We ran r²SCAN on hexagonal NbZn<sub>2</sub> (P6<sub>3</sub>/mmc, #194) and found that its absorption of a small sphere in water (400 to 700 nm) is 16 μm²/μm³ and its absorption of a small sphere in water (700 to 1350 nm) is 3.5 μm²/μm³.

When orthorhombic CaAgIn<sub>2</sub> (Cmcm, #63) is calculated with r²SCAN, the absorption of a small sphere in water (400 to 700 nm) is 14 μm²/μm³ and the absorption of a small sphere in water (700 to 1350 nm) is 5.2 μm²/μm³.

When La2Pd2GeSb (P-6m2) is calculated with r²SCAN, the absorption of a small sphere in water (400 to 700 nm) is 19 μm²/μm³ and the absorption of a small sphere in water (700 to 1350 nm) is 6.1 μm²/μm³.

When monoclinic Sc<sub>3</sub>Ga<sub>4</sub>Al<sub>2</sub> (C2/m, #12) is calculated with r²SCAN, the absorption of a small sphere in water (400 to 700 nm) is 12 μm²/μm³ and the absorption of a small sphere in water (700 to 1350 nm) is 4.4 μm²/μm³.

We ran r2SCAN+rVV10 on monoclinic TlNiS (P2<sub>1</sub>/c, #14) and found that its absorption of a small sphere in water (400 to 700 nm) is 17 μm²/μm³ and its absorption of a small sphere in water (700 to 1350 nm) is 5.0 μm²/μm³.

When orthorhombic Mg<sub>3</sub>In<sub>2</sub>Sn (Cmmm, #65) is calculated with r²SCAN, the absorption of a small sphere in water (400 to 700 nm) is 7.9 μm²/μm³ and the absorption of a small sphere in water (700 to 1350 nm) is 0.90 μm²/μm³.

When tetragonal YFeAl<sub>5</sub> (P4/mmm, #123) is calculated with r²SCAN, the absorption of a small sphere in water (400 to 700 nm) is 13 μm²/μm³ and the absorption of a small sphere in water (700 to 1350 nm) is 4.6 μm²/μm³.

When orthorhombic YMo<sub>2</sub>SiC (Cmcm, #63) is calculated with r²SCAN, the absorption of a small sphere in water (400 to 700 nm) is 15 μm²/μm³ and the absorption of a small sphere in water (700 to 1350 nm) is 4.5 μm²/μm³.

We ran r²SCAN on tetragonal La<sub>2</sub>ZrPt<sub>4</sub>Ge<sub>3</sub> (P-4m2, #115) and found that its absorption of a small sphere in water (400 to 700 nm) is 14 μm²/μm³ and its absorption of a small sphere in water (700 to 1350 nm) is 8.2 μm²/μm³.

We ran r²SCAN on orthorhombic La<sub>2</sub>Zn<sub>3</sub>Ga<sub>5</sub> (Ibam, #72) and found that its absorption of a small sphere in water (400 to 700 nm) is 11 μm²/μm³ and its absorption of a small sphere in water (700 to 1350 nm) is 5.0 μm²/μm³.

When NaBa<sub>3</sub>Si<sub>23</sub> silicon clathrate is calculated with r²SCAN, the absorption of a small sphere in water (400 to 700 nm) is 6.7 μm²/μm³ and the absorption of a small sphere in water (700 to 1350 nm) is 10 μm²/μm³.

When cubic Y<sub>2</sub>AgGa (Fm-3m, #225) is calculated with r²SCAN, the absorption of a small sphere in water (400 to 700 nm) is 17 μm²/μm³ and the absorption of a small sphere in water (700 to 1350 nm) is 5.9 μm²/μm³.